Computed values

Formula  Space group  Theory  Result
Mg2NiIrGe2  Ibam  r2SCAN meta-GGA  unscreened free-carrier plasma energy ħω_p 3.58 eV; minimum unscreened plasma energy over polarizations 3.10 eV; lowest plasmon energy ħω_pl 17.71 eV; percentage of solar radiation absorbed by an opaque slab 46 %; visible light transmission (VLT) through a 10 nm film 34 %; spectral extent of optical hyperbolicity 0.00 eV
CrNi2Si3  Pmc21  r2SCAN meta-GGA  net spin moment 0.00 μB per atom